Simulation summary

BaBi₆O₂₀P₄ (P-1), evaluated at temperature T = 300 K
functional: r2SCAN meta-GGA
50% quantile of the κ_L-weighted phonon frequency distribution: 40 cm⁻¹
90% quantile of the κ_L-weighted phonon frequency distribution: 305 cm⁻¹

Hf₂Ge (I4/mcm), evaluated at temperature T = 600 K
functional: r2SCAN meta-GGA
50% quantile of the κ_L-weighted phonon frequency distribution: 70 cm⁻¹
90% quantile of the κ_L-weighted phonon frequency distribution: 140 cm⁻¹

Zn₂S₂O₇ (P-1), evaluated at temperature T = 300 K
functional: r2SCAN meta-GGA
50% quantile of the κ_L-weighted phonon frequency distribution: 45 cm⁻¹
90% quantile of the κ_L-weighted phonon frequency distribution: 209 cm⁻¹

Mg2Sn2AsP3 (C2), at 300 K
functional: r²SCAN+rVV10
50% quantile of the κ_L-weighted phonon frequency distribution: 41 cm⁻¹
90% quantile of the κ_L-weighted phonon frequency distribution: 92 cm⁻¹

Sr₃Ga₃Ge₂NbO₁₄ (P321), evaluated at temperature T = 600 K
functional: r2SCAN meta-GGA
50% quantile of the κ_L-weighted phonon frequency distribution: 53 cm⁻¹
90% quantile of the κ_L-weighted phonon frequency distribution: 301 cm⁻¹

ScAlSe3 (Pnma), at 300 K
functional: r²SCAN+rVV10
50% quantile of the κ_L-weighted phonon frequency distribution: 40 cm⁻¹
90% quantile of the κ_L-weighted phonon frequency distribution: 99 cm⁻¹

CrAl₂S₄ (I-4), evaluated at temperature T = 300 K
functional: r2SCAN meta-GGA
50% quantile of the κ_L-weighted phonon frequency distribution: 51 cm⁻¹
90% quantile of the κ_L-weighted phonon frequency distribution: 132 cm⁻¹

Cd₂Ba₂Sb₃ (C2/m), evaluated at temperature T = 300 K
functional: r²SCAN+rVV10
50% quantile of the κ_L-weighted phonon frequency distribution: 27 cm⁻¹
90% quantile of the κ_L-weighted phonon frequency distribution: 68 cm⁻¹

Ni₂Te₃O₈ (C2/c), evaluated at temperature T = 600 K
functional: r²SCAN+U
50% quantile of the κ_L-weighted phonon frequency distribution: 45 cm⁻¹
90% quantile of the κ_L-weighted phonon frequency distribution: 176 cm⁻¹

MoW (Fd-3m), evaluated at temperature T = 600 K
functional: r2SCAN meta-GGA
50% quantile of the κ_L-weighted phonon frequency distribution: 109 cm⁻¹
90% quantile of the κ_L-weighted phonon frequency distribution: 166 cm⁻¹

PtMnS₄ (C2/m), evaluated at temperature T = 600 K
functional: r²SCAN+rVV10
50% quantile of the κ_L-weighted phonon frequency distribution: 81 cm⁻¹
90% quantile of the κ_L-weighted phonon frequency distribution: 140 cm⁻¹

SnCoCuS₄ (Imma), evaluated at temperature T = 300 K
functional: r2SCAN meta-GGA
50% quantile of the κ_L-weighted phonon frequency distribution: 46 cm⁻¹
90% quantile of the κ_L-weighted phonon frequency distribution: 126 cm⁻¹

magnesium monosulfide (R3m), evaluated at temperature T = 600 K
functional: r2SCAN meta-GGA
50% quantile of the κ_L-weighted phonon frequency distribution: 95 cm⁻¹
90% quantile of the κ_L-weighted phonon frequency distribution: 181 cm⁻¹

CdMgSi₂As₄ (I-4), evaluated at temperature T = 300 K
functional: r2SCAN meta-GGA
50% quantile of the κ_L-weighted phonon frequency distribution: 34 cm⁻¹
90% quantile of the κ_L-weighted phonon frequency distribution: 108 cm⁻¹

Y₃O₃Se (R-3), evaluated at temperature T = 300 K
functional: r2SCAN meta-GGA
50% quantile of the κ_L-weighted phonon frequency distribution: 70 cm⁻¹
90% quantile of the κ_L-weighted phonon frequency distribution: 134 cm⁻¹

CaSO3 (P21/c), at 600 K
functional: r2SCAN meta-GGA
50% quantile of the κ_L-weighted phonon frequency distribution: 71 cm⁻¹
90% quantile of the κ_L-weighted phonon frequency distribution: 204 cm⁻¹

InAuS (P2₁/c), evaluated at temperature T = 600 K
functional: r2SCAN meta-GGA
50% quantile of the κ_L-weighted phonon frequency distribution: 31 cm⁻¹
90% quantile of the κ_L-weighted phonon frequency distribution: 83 cm⁻¹

Sr6GeO8 (Fm-3m), at 300 K
functional: r2SCAN meta-GGA
50% quantile of the κ_L-weighted phonon frequency distribution: 52 cm⁻¹
90% quantile of the κ_L-weighted phonon frequency distribution: 159 cm⁻¹

ZrSnSeS3 (Pmn21), at 300 K
functional: r²SCAN+rVV10
50% quantile of the κ_L-weighted phonon frequency distribution: 39 cm⁻¹
90% quantile of the κ_L-weighted phonon frequency distribution: 95 cm⁻¹

Bi₂Mg₂Sr (P-3m1), evaluated at temperature T = 300 K
functional: r²SCAN+rVV10
50% quantile of the κ_L-weighted phonon frequency distribution: 44 cm⁻¹
90% quantile of the κ_L-weighted phonon frequency distribution: 76 cm⁻¹

HgMgSi₂P₄ (I-4), evaluated at temperature T = 300 K
functional: r2SCAN meta-GGA
50% quantile of the κ_L-weighted phonon frequency distribution: 31 cm⁻¹
90% quantile of the κ_L-weighted phonon frequency distribution: 168 cm⁻¹

bismuthinite (bismuth sulphide), evaluated at temperature T = 300 K
functional: r²SCAN+rVV10
50% quantile of the κ_L-weighted phonon frequency distribution: 31 cm⁻¹
90% quantile of the κ_L-weighted phonon frequency distribution: 94 cm⁻¹

Sr2(CN2)F2 (P-3m1), at 300 K
functional: r2SCAN meta-GGA
90% quantile of the κ_L-weighted phonon frequency distribution: 158 cm⁻¹

BaCrP₂O₈ (C2/m), evaluated at temperature T = 600 K
functional: r²SCAN+U
50% quantile of the κ_L-weighted phonon frequency distribution: 99 cm⁻¹
90% quantile of the κ_L-weighted phonon frequency distribution: 411 cm⁻¹

MgGeP₂O₈ (C2/m), evaluated at temperature T = 600 K
functional: r2SCAN meta-GGA
50% quantile of the κ_L-weighted phonon frequency distribution: 110 cm⁻¹
90% quantile of the κ_L-weighted phonon frequency distribution: 317 cm⁻¹

TiTe₂O₆ (P2₁/c), evaluated at temperature T = 300 K
functional: r2SCAN meta-GGA
50% quantile of the κ_L-weighted phonon frequency distribution: 48 cm⁻¹
90% quantile of the κ_L-weighted phonon frequency distribution: 295 cm⁻¹

silver lanthanum double molybdate (I-4), evaluated at temperature T = 600 K
functional: r2SCAN meta-GGA
50% quantile of the κ_L-weighted phonon frequency distribution: 47 cm⁻¹
90% quantile of the κ_L-weighted phonon frequency distribution: 367 cm⁻¹

InAsS₄ (I-4), evaluated at temperature T = 300 K
functional: r²SCAN+rVV10
50% quantile of the κ_L-weighted phonon frequency distribution: 37 cm⁻¹
90% quantile of the κ_L-weighted phonon frequency distribution: 64 cm⁻¹

V₃Ca₅O₁₃ (P6₃/m), evaluated at temperature T = 300 K
functional: r2SCAN meta-GGA
50% quantile of the κ_L-weighted phonon frequency distribution: 62 cm⁻¹
90% quantile of the κ_L-weighted phonon frequency distribution: 229 cm⁻¹

calcium manganese oxide (R-3), evaluated at temperature T = 300 K
functional: r²SCAN+U
50% quantile of the κ_L-weighted phonon frequency distribution: 76 cm⁻¹
90% quantile of the κ_L-weighted phonon frequency distribution: 232 cm⁻¹

Mn2TiS4 (C2/m), at 300 K
functional: r2SCAN meta-GGA
50% quantile of the κ_L-weighted phonon frequency distribution: 61 cm⁻¹
90% quantile of the κ_L-weighted phonon frequency distribution: 183 cm⁻¹

AlGaZnSe₄ (I-4), evaluated at temperature T = 600 K
functional: r2SCAN meta-GGA
50% quantile of the κ_L-weighted phonon frequency distribution: 39 cm⁻¹
90% quantile of the κ_L-weighted phonon frequency distribution: 75 cm⁻¹